r²SCAN predicts that Ba5Ir2 (C2/c) has a distance to the convex hull of 70 meV per atom, a cohesive energy (E_coh) of 3.66 eV/atom, an electronic DOS g(E_F) of 0.61 per eV per atom, an unrenormalized Sommerfeld coefficient γ_0 of 10.08 mJ/(mol K²), a ρ of 6.67 g/cm³ and a formation enthalpy with spin-orbit coupling of -0.142 eV/atom.